compound	space group	case	theory	computed bandgap [eV]
KAsSe2	Cc	-	HSE06	2.29
Mn1 Na2 S2	Ibam, #72	-	HSE06	3.48
ordered Sc0.75Al0.25N	Cmmm, #65	-0.5% (001) biaxial strain	M05-2X	4.13
Zr2Ir3Pt3	Pmmm	-	r2SCAN	0.00